Computed values

[r2SCAN+U] Ba1 Mn1 O7 P2 (P-1): shear modulus = 27.5 GPa, Young's modulus = 71.6 GPa, Poisson ratio = 0.30, density = 4.16 g/cm³, hydrostatic bulk modulus = 52.4 GPa, universal anisotropy index = 1.9
[r2SCAN with HSE06 band edges] a-SiO₂ with a Pt₃Hf metal gate (remark: a learned potential made the glass; doubtful): hole barrier = 4.55 eV
[r2SCAN] TiPtAl2 (P4/mmm): density = 8.101 g/cm³, mean distance to the nearest neighbour = 2.690 Å, lattice constant a = 2.908 Å, lattice constant c = 7.198 Å, mean distance from the Pt site to its 8 nearest neighbours = 2.645 Å
[HSE06] Ga2 Pt1 Rh3 (P2/m), neutral rhodium vacancy (12-fold site), 24-atom cell, from the pure elements (remark: doubtful: it includes the strain energy of another functional's geometry): formation energy = 1.6 eV
[r2SCAN] alpha-aluminum oxide (R-3c), defect pair of a carbon atom occupying an aluminum lattice site and a zirconium atom occupying an aluminum lattice site (remark: C_Al–Zr_Al(0) has rearranged away from the named sites): transition level above valence band (+2/0) = 3.34 eV
[HSE06] HZO (Cmmm): electronic permittivity = 4.21, refractive index = 2.05, birefringence = 0.122, reflectance below the gap = 0.119, electronic polarisability = 9.42 Å³ per formula unit
[r2SCAN+D3(BJ)] Pt2 S2 Se1 Te1 (Pm): volume = 20 Å³/atom
[r2SCAN] Eu1 Mg3 N4 Si1 (I4₁/a): magnetisation = 0.73 T